## hcp Pd
optB86b-vdW results
conventional cell volume (2 atoms): 29.92 Å³
volume per atom: 14.96 Å³

## Ni3O5Si (P-1)
r2SCAN+U results
volume of the conventional unit cell: 337.0 Å³
number of atoms in the cell: 36

## AgF3K2 (P-3m1)
DFT-PBE results
unit cell volume: 109.9 Å³
number of atoms in the cell: 6
volume per atom: 18.31 Å³

## GeHgSr2 (Fm-3m)
DFT-PBEsol results
unit cell volume: 458.0 Å³
number of formula units Z: 4

## Sc5PBi4 (Immm)
DFT-PBEsol results
volume of the unit cell (20 atoms): 490.0 Å³
volume per atom: 24.50 Å³

## LiPrSb (P4/nmm)
DFT-r2SCAN results
cell volume (Z = 2): 152.6 Å³

## stannite-type Cu2HgSiTe4
DFT-PBEsol results
volume of the unit cell: 436.9 Å³
number of formula units Z: 2

## sodalite-type Mg4N12P6S
DFT-r2SCAN results
unit cell volume (Z = 2): 568.6 Å³

## Ag2Ga2SSe3 (C2)
SevenNet-0 (machine-learned potential) results
unit cell volume: 397.5 Å³
number of formula units Z: 2
volume per atom: 24.84 Å³

## In3Sn2Bi (P21/m)
DFT-r2SCAN results
unit-cell volume: 337.8 Å³
number of atoms in the cell: 12

## GeSnSSe (R3m)
PET-OMat-S (machine-learned potential) results
conventional cell volume (hexagonal axes): 296.6 Å³
number of formula units Z: 3

## BiPSe4 (C2/c)
r2SCAN+rVV10 results
cell volume: 731.3 Å³
number of formula units Z: 4
volume per atom: 30.47 Å³

## Na2Sb2(C2O4)F6 (C2/c)
r2SCAN+rVV10 results
unit cell volume: 855.7 Å³
number of atoms in the cell: 64

## La(OH)3·5H2O (P1)
r2SCAN+rVV10 results
unit cell volume: 188.5 Å³
number of atoms in the cell: 22
volume per atom: 8.570 Å³

## Al2AsGa2Sb3 (P3m1)
PET-MAD-S 1.6 (machine-learned potential) results
unit cell volume: 221.8 Å³
number of formula units Z: 1

## InGa2Al2BAs6 (Cm)
SOGGA11 results
unit-cell volume (Z = 2): 527.9 Å³
volume per atom: 22.00 Å³

## GeI3In (Pnma)
r2SCAN+rVV10 results
unit-cell volume (20 atoms): 717.4 Å³

## HO2Sc (Cmc21)
r2SCAN+D3(BJ) results
volume of the unit cell (16 atoms): 167.4 Å³

## GeSc2SiTi2 (Imma)
optB86b-vdW results
volume of the conventional unit cell: 434.4 Å³
number of formula units Z: 4

## Ba3P2SZn (P4/mmm)
DFT-PBE results
volume of the conventional unit cell: 237.7 Å³
number of atoms in the cell: 7
volume per atom: 33.96 Å³

## AuClCs4I2 (P2/m)
SevenNet-l3i5+D3(BJ) (machine-learned potential) results
cell volume V (8 atoms): 397.9 Å³

## Sr2ScNbO6 (P4/mmm)
DFT-PBE results
conventional cell volume: 137.1 Å³
number of atoms in the cell: 10
volume per atom: 13.71 Å³

## Se5Tb4 (I4/m)
r2SCAN+rVV10 results
cell volume (18 atoms): 467.5 Å³
volume per atom: 25.97 Å³

## PdSn (Fm-3m)
DFT-r2SCAN results
unit cell volume (Z = 4): 165.6 Å³